{"compound": "K₄CrO₄ (potassium chromium oxide)", "space_group": "P-1, triclinic", "method": "r2SCAN+U shifted to the HSE06 gap", "refractive index at 589 nm (at 27° from c)": 1.71, "refractive index at 589 nm (at 10° from b)": 1.73, "refractive index at 589 nm (at 37° from a)": 1.75}